Computed values

r2SCAN+rVV10 gives BiPS4 (space group P21/c) a me* (9° from [001]) of 0.48 m_e, a me* along b of 0.72 m_e and a mn* at 9° to the bc-plane normal of 4.7 m_e. r²SCAN gives lead plutonium oxide (PbPuO₄) (space group Pbcm) a me* along b of 2.6 m_e and an electron mass parallel to the c-axis of 13 m_e. r2SCAN+rVV10 gives ordered CrSI₀.₅Cl₀.₅ (space group Pmm2) a me* along b of 0.22 m_e, a me* along a of 15 m_e and an electron mass parallel to the c-axis of 48 m_e. r²SCAN gives YbSbO₃ (space group R3̄) an electron mass parallel to the c-axis of 26 m_e.